{"compound": "TaNb6Al", "space_group": "Cmmm", "method": "r²SCAN", "DOS at EF with SOC [per eV per atom]": 1.08, "SOC-corrected cohesive energy [eV per atom]": 6.24}
{"compound": "NiRhIr2", "space_group": "I-4m2", "method": "r²SCAN", "DOS at EF with SOC [per eV per atom]": 1.09, "SOC-corrected cohesive energy [eV per atom]": 5.67}
{"compound": "TaCu5Zn4", "space_group": "P4/mmm", "method": "r²SCAN", "DOS at EF with SOC [per eV per atom]": 0.36, "SOC-corrected cohesive energy [eV per atom]": 3.36}
{"compound": "CaNiAu", "space_group": "Imma", "method": "r²SCAN", "DOS at EF with SOC [per eV per atom]": 0.38}
{"compound": "LuCoIr2B2", "space_group": "Cmmm", "method": "r²SCAN", "DOS at EF with SOC [per eV per atom]": 0.26, "SOC-corrected cohesive energy [eV per atom]": 6.33}
{"compound": "Hf2Nb2C3", "space_group": "C2/m", "method": "r²SCAN", "DOS at EF with SOC [per eV per atom]": 0.30, "SOC-corrected cohesive energy [eV per atom]": 7.65}
{"compound": "BaSn2Bi", "space_group": "Cm", "method": "r²SCAN+rVV10", "DOS at EF with SOC [per eV per atom]": 0.48}
{"compound": "Ti6AlBi2", "space_group": "P-62m", "method": "r²SCAN", "DOS at EF with SOC [per eV per atom]": 0.25}
{"compound": "Pt6Zn5In", "space_group": "Immm", "method": "r²SCAN", "DOS at EF with SOC [per eV per atom]": 0.19}
{"compound": "Ag15Al4Sn", "space_group": "P4/mmm", "method": "r²SCAN", "DOS at EF with SOC [per eV per atom]": 0.29}
{"compound": "La2Au3ZnIn4", "space_group": "P-4m2", "method": "r²SCAN", "DOS at EF with SOC [per eV per atom]": 0.44}
{"compound": "Sc2IrCu", "space_group": "Fm-3m", "method": "r²SCAN", "DOS at EF with SOC [per eV per atom]": 0.47, "SOC-corrected cohesive energy [eV per atom]": 5.31}